formula, method, ideal work of separation (W_sep) [J m⁻²], minimum interfacial distance [Å], contact potential difference Φ(ZrS) − Φ(ScSi) [eV]
tetragonal ZrS(001) grown on orthorhombic ScSi(001), r2SCAN+rVV10, 0.948, 2.35, -0.390